r2SCAN meta-GGA predicts that BaY2MnS5 in I4/mcm (at 300 K) has a third- to second-order force ratio F<sub>3</sub>/F<sub>2</sub> in percent at classical thermal displacements of 18, a percent 4-phonon contribution to τ⁻¹ of heat-carrying phonons of 11 and a percentage contribution of tunneling to thermal conductivity of 29.

r2SCAN meta-GGA gives SrSi<sub>6</sub>N<sub>8</sub> in Imm2 (at 300 K) a third- to second-order force ratio F<sub>3</sub>/F<sub>2</sub> in percent at classical thermal displacements of 12, a percent 4-phonon contribution to τ⁻¹ of heat-carrying phonons of 10 and a percentage contribution of tunneling to thermal conductivity of 3.